Calculated properties

Crystal  Symmetry  Theory  Result
Eu2STe  P4/mmm  MACE-MPA-0 (machine-learned potential)  unit cell volume 122.0 Å³; number of formula units Z 1
calcium niobium phosphide CaNbP$_{2}$  R-3m  PET-OMAD-S (machine-learned potential)  unit cell volume (hexagonal axes, Z = 3) 225.7 Å³
LaPt2B  P6222  r²SCAN  unit cell volume (Z = 3) 213.0 Å³
ordered Sn$_{0.4}$Si$_{0.1}$Ge$_{0.5}$  R3m  r²SCAN  unit cell volume (hexagonal axes, 30 atoms) 820.2 Å³
Cs2MoAs2  R-3  r²SCAN  unit cell volume (hexagonal axes, 45 atoms) 1540 Å³
titanium niobium nitride TiNbN$_{2}$  R-3m  r²SCAN  unit cell volume (hexagonal axes) 121.2 Å³; number of atoms in the cell 12
Hf$_{2}$N$_{2}$S  P-3m1  PET-OMat-S+D3(BJ) (machine-learned potential)  unit cell volume 69.98 Å³; number of atoms in the cell 5; volume per atom 14.00 Å³
HfRhAl intermetallic  P-62m  r²SCAN  unit cell volume (9 atoms) 151.2 Å³
SrRuGa$_{3}$ intermetallic  I4mm  GGA-PBEsol  unit cell volume 199.3 Å³; number of atoms in the cell 10
nickel aluminum silicide Ni$_{3}$Al$_{9}$Si  P6$_{3}$/mmc  r²SCAN  unit cell volume 359.6 Å³; number of atoms in the cell 26; volume per atom 13.83 Å³
cesium potassium iridium fluoride Cs$_{2}$KIrF$_{6}$  Fm-3m  r²SCAN  unit cell volume (40 atoms) 753.5 Å³
NeFeF3  Pm-3m  r2SCAN+U  unit cell volume 58.40 Å³; number of formula units Z 1; volume per atom 11.68 Å³
Ba$_{2}$ZnGa intermetallic  P2$_{1}$/m  r²SCAN  unit cell volume (Z = 2) 275.5 Å³; volume per atom 34.44 Å³
SrIrIn2  Cmcm  r²SCAN  unit cell volume (16 atoms) 389.6 Å³
Pd$_{5}$Pt intermetallic  Cmmm  r²SCAN  unit cell volume 180.1 Å³; number of formula units Z 2
strontium niobium oxide Sr$_{2}$NbO$_{4}$  I4/mmm  r²SCAN  unit cell volume 204.5 Å³; number of formula units Z 2
OsCd8Ge7P16  I-4  r2SCANh  unit cell volume (64 atoms) 1423 Å³
HgZn$_{4}$Te$_{3}$S$_{2}$  P1  GGA-PBEsol  unit cell volume 251.3 Å³; number of formula units Z 1
Cu4WO5  I4  r²SCAN  unit cell volume 260.0 Å³; number of formula units Z 2
SrPdAs  Cmcm  SevenNet-0 (machine-learned potential)  unit cell volume (12 atoms) 289.1 Å³
CsCdCuSe2  Cmme  r²SCAN  unit cell volume 600.8 Å³; number of formula units Z 4; volume per atom 30.04 Å³
Ag4SiO4  P42/n  GGA-PBE  unit cell volume (18 atoms) 273.6 Å³
ThCoBN  P4/nmm  r²SCAN  unit cell volume (8 atoms) 98.88 Å³
C$_{14}$H$_{14}$N$_{4}$O$_{4}$  P-1  r2SCAN+D3(BJ)  unit cell volume 329.3 Å³; number of formula units Z 1